First-principles data

CuAlAsI (Pmm2), carriers: holes / a calculation of masses (PBEsol's bands fitted to HSE06's, with spin-orbit coupling) / assured Nv*K* for holes (HSE06) 3.3 / minimum vertical separation between the two highest valence bands near the VBM (HSE06) 0.16 eV